DFT results

With DFT (r2SCAN), we obtain for Mg₂NbN₃ in No. 8 an electronic part of the relative permittivity (εel) of 7.53, a lowest zone-center optical phonon frequency of 141 1/cm, an ω_max(Γ) with LO–TO splitting of 810 1/cm and an average frequency of the IR-active modes of 180 1/cm. With DFT (r2SCAN), we obtain for KCaF₃ in No. 221 an electronic part of the relative permittivity (εel) of 1.99. Calculations on Cs2LiAlCl6 in Fm-3m with DFT (r2SCAN) yield an electronic part of the relative permittivity (εel) of 2.92. With DFT (r2SCAN), we obtain for K₄ZnBeO₄ in No. 23 an electronic part of the relative permittivity (εel) of 2.95, a lowest zone-center optical phonon frequency of 88 1/cm and an ω_max(Γ) with LO–TO splitting of 721 1/cm. Calculations on VReO₆ in No. 146 with DFT (r2SCAN) yield an electronic part of the relative permittivity (εel) of 5.97, a wavenumber of the softest optical phonon of 95 1/cm, an ω_max(Γ) with LO–TO splitting of 1027 1/cm and a width of the negative-permittivity region between 770 and 1250 cm⁻¹ of 97 1/cm. With DFT (r2SCAN), we obtain for Li₂ZrCl₆ in No. 162 an electronic part of the relative permittivity (εel) of 3.46. Calculations on demicheleite-(I) (BiSI) with DFT (r2SCAN) yield an electronic part of the relative permittivity (εel) of 8.66. Calculations on HgICl in Pmc21 with DFT (r2SCAN) yield an electronic part of the relative permittivity (εel) of 4.68. With DFT (r2SCAN), we obtain for YBi₂O₄I in No. 123 an electronic part of the relative permittivity (εel) of 6.00. Calculations on PbLaCuS₃ in No. 63 with DFT (r2SCAN) yield an electronic part of the relative permittivity (εel) of 8.38. With DFT (r2SCAN), we obtain for MgCuP in No. 62 an electronic part of the relative permittivity (εel) of 13.28. Calculations on Na₂ThSb₂ in No. 164 with DFT (r2SCAN) yield an electronic part of the relative permittivity (εel) of 10.24, a lowest zone-center optical phonon frequency of 91 1/cm, an ω_max(Γ) with LO–TO splitting of 184 1/cm and an average frequency of the IR-active modes of 103 1/cm. Calculations on In₂S₃ in No. 206 with DFT (r2SCAN) yield an electronic part of the relative permittivity (εel) of 7.21. Measurements on In2S3 (β, I41/amd) find an electronic permittivity of 6.5 (300 K, n-type). With hybrid DFT (HSE06), we obtain for BiHg₂BeF₇ in No. 7 an electronic part of the relative permittivity (εel) of 2.75, a lowest zone-center optical phonon frequency of 24 1/cm and an ω_max(Γ) with LO–TO splitting of 932 1/cm. Calculations on BaSrMg2S4 in Cm with DFT (r2SCAN) yield an electronic part of the relative permittivity (εel) of 4.38. With DFT (r2SCAN), we obtain for Y2Ti3MoO12 in P21/c an electronic part of the relative permittivity (εel) of 5.66, a wavenumber of the softest optical phonon of 69 1/cm and an ω_max(Γ) with LO–TO splitting of 904 1/cm. With DFT-PBEsol, we obtain for InI in No. 63 an electronic part of the relative permittivity (εel) of 11.18, a lowest zone-center optical phonon frequency of 24 1/cm, an ω_max(Γ) with LO–TO splitting of 105 1/cm and an average frequency of the IR-active modes of 51 1/cm. Experiment gives InI (Cmcm) an electronic permittivity of 7.7. With DFT (r2SCAN), we obtain for Na2CO3 in Cc an electronic part of the relative permittivity (εel) of 2.27, a wavenumber of the softest optical phonon of 74 1/cm, an ω_max(Γ) with LO–TO splitting of 1564 1/cm and a reciprocal effective permittivity for polarons (1/ε∞ − 1/ε0) of 0.287. Calculations on calcite-type AlBO₃ in No. 167 with DFT (r2SCAN) yield an electronic part of the relative permittivity (εel) of 3.04, a wavenumber of the softest optical phonon of 322 1/cm, an ω_max(Γ) with LO–TO splitting of 1452 1/cm and a reciprocal effective permittivity for polarons (1/ε∞ − 1/ε0) of 0.207. With DFT (r2SCAN), we obtain for CsCu2ICl2 in P21/m an electronic part of the relative permittivity (εel) of 3.62. Calculations on KNaAl₂Se₄ in No. 5 with DFT (r2SCAN) yield an electronic part of the relative permittivity (εel) of 4.12. Calculations on RbTlI₃Br in No. 107 with DFT (r2SCAN) yield an electronic part of the relative permittivity (εel) of 4.61, a lowest zone-center optical phonon frequency of 17 1/cm and an ω_max(Γ) with LO–TO splitting of 168 1/cm. Calculations on ilmenite CdTiO3 in R-3 with DFT (r2SCAN) yield an electronic part of the relative permittivity (εel) of 5.18, a lowest zone-center optical phonon frequency of 115 1/cm and an ω_max(Γ) with LO–TO splitting of 744 1/cm. With DFT (r2SCAN), we obtain for CaHF in F-43m an electronic part of the relative permittivity (εel) of 2.71, a lowest zone-center optical phonon frequency of 267 1/cm, an ω_max(Γ) with LO–TO splitting of 1087 1/cm and an average frequency of the IR-active modes of 291 1/cm. With DFT (r2SCAN), we obtain for Pb₃Bi₂Se₆ in No. 166 an electronic part of the relative permittivity (εel) of 17.03. Calculations on Tl₂WO₄ in No. 164 with DFT (r2SCAN) yield an electronic part of the relative permittivity (εel) of 4.18. Calculations on CaSiF₆ in No. 146 with DFT (r2SCAN) yield an electronic part of the relative permittivity (εel) of 1.94, a lowest zone-center optical phonon frequency of 54 1/cm and an ω_max(Γ) with LO–TO splitting of 841 1/cm. Calculations on NaBeF₃ in No. 15 with DFT (r2SCAN) yield an electronic part of the relative permittivity (εel) of 1.83. With DFT (r2SCAN), we obtain for TlCNO in No. 46 an electronic part of the relative permittivity (εel) of 4.34. With DFT (r2SCAN), we obtain for Hf₃H₂F₁₀ in No. 2 an electronic part of the relative permittivity (εel) of 3.01, a wavenumber of the softest optical phonon of 77 1/cm, an ω_max(Γ) with LO–TO splitting of 1583 1/cm, a maximum refractive index n over all polarization directions of 1.87 and a largest principal value of Z*(Hf) of 6.04 e. With DFT (r2SCAN), we obtain for LiSnP in No. 166 an electronic part of the relative permittivity (εel) of 10.55, a wavenumber of the softest optical phonon of 38 1/cm, an ω_max(Γ) with LO–TO splitting of 330 1/cm and a frequency of Li vibrating in phase with its periodic images of 182 1/cm. Calculations on RbNaZnTe₂ in No. 15 with DFT (r2SCAN) yield an electronic part of the relative permittivity (εel) of 4.75.